DFT results

Formula  Theory  Remark  Result  measured
KNbO<sub>3</sub>/BaGe<sub>0.5</sub>Zr<sub>0.5</sub>O<sub>3</sub> interface, coherently strained to (001)-oriented KNbO<sub>3</sub>  a dielectric-dependent hybrid with spin–orbit coupling  -  hole barrier from the first layer into the second 0.250 eV; calculated first layer's gap 2.889 eV; calculated second layer's gap 6.148 eV  -
Cd<sub>0.25</sub>Mg<sub>0.75</sub>S<sub>0.375</sub>Se<sub>0.3125</sub>Te<sub>0.3125</sub>/In<sub>0.1875</sub>Al<sub>0.8125</sub>As<sub>0.375</sub>Sb<sub>0.625</sub> interface, coherently strained to (110)-oriented GaSb  HSE06 with spin–orbit coupling  -  hole barrier from the first layer into the second -1.39 eV; calculated first layer's gap 2.38 eV; calculated second layer's gap 1.45 eV  -
β-In<sub>0.5</sub>Al<sub>1.5</sub>O<sub>3</sub>/β-Al<sub>0.25</sub>In<sub>0.25</sub>Ga<sub>1.5</sub>O<sub>3</sub> interface, coherently strained to (010)-oriented β-Al<sub>0.25</sub>In<sub>0.25</sub>Ga<sub>1.5</sub>O<sub>3</sub>  a dielectric-dependent hybrid with spin–orbit coupling  this method failed a lab check: barrier for holes  hole barrier from the first layer into the second -0.247 eV  -
PbZrO<sub>3</sub>/KTaO<sub>3</sub> interface, coherently strained to (001)-oriented Sr<sub>0.5</sub>Pb<sub>0.5</sub>Hf<sub>0.5</sub>Sn<sub>0.5</sub>O<sub>3</sub>  a dielectric-dependent hybrid with spin–orbit coupling  -  hole barrier from the first layer into the second 0.783 eV; calculated first layer's gap 3.50 eV; calculated second layer's gap 3.59 eV  -
Mg<sub>0.125</sub>Zn<sub>0.875</sub>Te/AlSb<sub>0.6875</sub>As<sub>0.3125</sub> interface, coherently strained to (110)-oriented GaSb  HSE06 with spin–orbit coupling  -  hole barrier from the first layer into the second -0.426 eV; calculated first layer's gap 2.022 eV; calculated second layer's gap 1.460 eV  -
Pb0.5Sr0.5SnO3/SrTi0.5Zr0.5O3 interface, coherently strained to (001)-oriented SrTi0.5Zr0.5O3  a dielectric-dependent hybrid with spin–orbit coupling  -  hole barrier from the first layer into the second 0.675 eV; calculated first layer's gap 3.359 eV; calculated second layer's gap 4.598 eV  -
β-AlGaO3/β-Ga1.25Al0.75O3 interface, coherently strained to (001)-oriented β-Ga1.25Al0.75O3  a dielectric-dependent hybrid with spin–orbit coupling  this method failed a lab check: barrier for holes  hole barrier from the first layer into the second -0.063 eV  -
ZnO/Cd0.125Zn0.875O on ZnO(0001)  HSE06 with spin–orbit coupling  this method failed a lab check: barrier for holes  hole barrier from the first layer into the second -0.0532 eV  -
Al0.1875Ga0.8125N/Al0.8125Ga0.1875N on Al0.1875Ga0.8125N(10−10)  HSE06 with spin–orbit coupling  this method failed a lab check: barrier for holes  hole barrier from the first layer into the second 0.419 eV  -
In<sub>0.1875</sub>Al<sub>0.3125</sub>Ga<sub>0.5</sub>N/GaN interface, coherently strained to (10−10)-oriented GaN  HSE06 with spin–orbit coupling  this method failed a lab check: barrier for holes  hole barrier from the first layer into the second -0.112 eV  -
Ge/In<sub>0.125</sub>Ga<sub>0.875</sub>As<sub>0.5625</sub>P<sub>0.4375</sub> interface, coherently strained to (110)-oriented AlAs<sub>0.875</sub>P<sub>0.125</sub>  HSE06 with spin–orbit coupling  -  hole barrier from the first layer into the second 0.741 eV; calculated first layer's gap 0.698 eV; calculated second layer's gap 1.563 eV  -
GaAs/AlAs0.8125Sb0.1875 on AlP0.5625Sb0.4375(001)  HSE06 with spin–orbit coupling  -  hole barrier from the first layer into the second 0.370 eV; calculated first layer's gap 1.000 eV; calculated second layer's gap 1.636 eV  -
LaScO<sub>3</sub>/BaSnO<sub>3</sub> interface, coherently strained to (001)-oriented BaSnO<sub>3</sub>  a dielectric-dependent hybrid with spin–orbit coupling  -  hole barrier from the first layer into the second 0.493 eV; calculated first layer's gap 6.04 eV; calculated second layer's gap 3.03 eV  -
NaNbO3/NaSbO3 on SrTiO3(001)  a dielectric-dependent hybrid with spin–orbit coupling  -  hole barrier from the first layer into the second 0.585 eV; calculated first layer's gap 3.48 eV; calculated second layer's gap 3.31 eV  -
Ge/Zn0.8125Cd0.1875S on ZnS0.75Te0.25(110)  HSE06 with spin–orbit coupling  -  hole barrier from the first layer into the second 2.224 eV; calculated first layer's gap 0.567 eV; calculated second layer's gap 2.859 eV  -
LaScO<sub>3</sub>/Bi<sub>0.5</sub>La<sub>0.5</sub>LuO<sub>3</sub> interface, coherently strained to (001)-oriented LaScO<sub>3</sub>  a dielectric-dependent hybrid with spin–orbit coupling  -  hole barrier from the first layer into the second -0.947 eV; calculated first layer's gap 6.168 eV; calculated second layer's gap 3.872 eV  -
β-In<sub>0.25</sub>Al<sub>0.75</sub>GaO<sub>3</sub>/β-Al<sub>1.5</sub>In<sub>0.25</sub>Ga<sub>0.25</sub>O<sub>3</sub> interface, coherently strained to (010)-oriented β-Ga<sub>2</sub>O<sub>3</sub>  a dielectric-dependent hybrid with spin–orbit coupling  this method failed a lab check: barrier for holes  hole barrier from the first layer into the second 0.170 eV  -
Sr0.5Pb0.5Sn0.5Ti0.5O3/KTaO3 on KTaO3(001)  a dielectric-dependent hybrid with spin–orbit coupling  -  hole barrier from the first layer into the second 0.846 eV; calculated first layer's gap 3.815 eV; calculated second layer's gap 3.775 eV  -
GaP<sub>0.3125</sub>As<sub>0.6875</sub>/Sn<sub>0.0625</sub>Ge<sub>0.9375</sub> interface, coherently strained to (110)-oriented GaAs  HSE06 with spin–orbit coupling  -  hole barrier from the first layer into the second -0.813 eV; calculated first layer's gap 1.505 eV; calculated second layer's gap 0.483 eV  -
SrTiO<sub>3</sub>/LaSc<sub>0.75</sub>Al<sub>0.25</sub>O<sub>3</sub> interface, coherently strained to (001)-oriented K<sub>0.5</sub>Ag<sub>0.5</sub>NbO<sub>3</sub>  a dielectric-dependent hybrid with spin–orbit coupling  -  hole barrier from the first layer into the second 0.227 eV; calculated first layer's gap 3.401 eV; calculated second layer's gap 6.298 eV  -
Ga<sub>0.3125</sub>Al<sub>0.6875</sub>N/GaN interface, coherently strained to (10−10)-oriented GaN  HSE06 with spin–orbit coupling  this method failed a lab check: barrier for holes  hole barrier from the first layer into the second -0.360 eV  -
BiAl0.75Lu0.25O3/KTa0.75Sb0.25O3 on KTa0.75Sb0.25O3(001)  a dielectric-dependent hybrid with spin–orbit coupling  -  hole barrier from the first layer into the second 0.636 eV; calculated first layer's gap 3.080 eV; calculated second layer's gap 4.124 eV  -
GaN/AlN interface, coherently strained to (0001)-oriented Al<sub>0.125</sub>Ga<sub>0.875</sub>N  HSE06 with spin–orbit coupling  this method failed a lab check: barrier for holes  hole barrier from the first layer into the second 0.535 eV  the interface of AlN with GaN (wurtzite): valence band offset = 0.6 eV (GaN's edge is the higher, film, GaN grown on AlN, c-plane sapphire substrate, XPS)
GaAs/Al<sub>0.875</sub>Ga<sub>0.125</sub>P<sub>0.75</sub>Sb<sub>0.25</sub> interface, coherently strained to (001)-oriented GaAs  HSE06 with spin–orbit coupling  -  hole barrier from the first layer into the second 0.308 eV; calculated first layer's gap 1.304 eV; calculated second layer's gap 1.519 eV  -
KNb<sub>0.5</sub>Ta<sub>0.5</sub>O<sub>3</sub>/Ca<sub>0.5</sub>Sr<sub>0.5</sub>SnO<sub>3</sub> interface, coherently strained to (001)-oriented SrTiO<sub>3</sub>  a dielectric-dependent hybrid with spin–orbit coupling  -  hole barrier from the first layer into the second 0.515 eV; calculated first layer's gap 3.378 eV; calculated second layer's gap 4.999 eV  -
Mg<sub>0.625</sub>Hg<sub>0.375</sub>Te/InSb interface, coherently strained to (110)-oriented InSb  HSE06 with spin–orbit coupling  -  hole barrier from the first layer into the second -0.841 eV; calculated first layer's gap 1.410 eV; calculated second layer's gap 0.077 eV  -
β-Al<sub>0.25</sub>In<sub>0.25</sub>Ga<sub>1.5</sub>O<sub>3</sub>/β-In<sub>0.5</sub>Al<sub>0.5</sub>GaO<sub>3</sub> interface, coherently strained to (−201)-oriented β-Al<sub>0.25</sub>In<sub>0.25</sub>Ga<sub>1.5</sub>O<sub>3</sub>  a dielectric-dependent hybrid with spin–orbit coupling  this method failed a lab check: barrier for holes  hole barrier from the first layer into the second -0.251 eV  -
Ca<sub>0.5</sub>Ba<sub>0.5</sub>ZrO<sub>3</sub>/PbZrO<sub>3</sub> interface, coherently strained to (001)-oriented PbZrO<sub>3</sub>  a dielectric-dependent hybrid with spin–orbit coupling  -  hole barrier from the first layer into the second -1.208 eV; calculated first layer's gap 5.547 eV; calculated second layer's gap 3.495 eV  -
β-Ga<sub>1.75</sub>In<sub>0.25</sub>O<sub>3</sub>/β-AlGa<sub>0.5</sub>In<sub>0.5</sub>O<sub>3</sub> interface, coherently strained to (010)-oriented β-Al<sub>0.5</sub>In<sub>0.5</sub>GaO<sub>3</sub>  a dielectric-dependent hybrid with spin–orbit coupling  this method failed a lab check: barrier for holes  hole barrier from the first layer into the second 0.0372 eV  -
β-Ga<sub>1.75</sub>Al<sub>0.25</sub>O<sub>3</sub>/β-Ga<sub>2</sub>O<sub>3</sub> interface, coherently strained to (001)-oriented β-In<sub>0.25</sub>Ga<sub>1.75</sub>O<sub>3</sub>  a dielectric-dependent hybrid with spin–orbit coupling  this method failed a lab check: barrier for holes  hole barrier from the first layer into the second 0.013 eV  -
PbTi0.25Sn0.75O3/LaInO3 interface, coherently strained to (001)-oriented PbTi0.25Sn0.75O3  a dielectric-dependent hybrid with spin–orbit coupling  -  hole barrier from the first layer into the second 0.304 eV; calculated first layer's gap 3.455 eV; calculated second layer's gap 4.898 eV  -
YScO<sub>3</sub>/Ba<sub>0.5</sub>Sr<sub>0.5</sub>Sn<sub>0.25</sub>Ge<sub>0.75</sub>O<sub>3</sub> interface, coherently strained to (001)-oriented Na<sub>0.5</sub>Ag<sub>0.5</sub>TaO<sub>3</sub>  a dielectric-dependent hybrid with spin–orbit coupling  -  hole barrier from the first layer into the second 0.245 eV; calculated first layer's gap 6.842 eV; calculated second layer's gap 2.310 eV  -